{"compound": "Cr2FeN", "space_group": "Cmcm, No. 63", "method": "r2SCAN meta-GGA", "magnetic moment per atom [μB/atom]": 0.0}
{"compound": "NbMnRuGa", "space_group": "F-43m, No. 216", "system": "biaxial ε∥ = -4.5%, (001) plane", "method": "TM", "magnetic moment per atom [μB/atom]": 0.2}
{"compound": "NiCr2V3(PO4)6", "space_group": "P1, No. 1", "method": "r²SCAN+U", "magnetic moment per atom [μB/atom]": 0.0}
{"compound": "Be6BPO4N4", "space_group": "P-42m, No. 111", "method": "r²SCAN+rVV10", "magnetic moment per atom [μB/atom]": 0.0}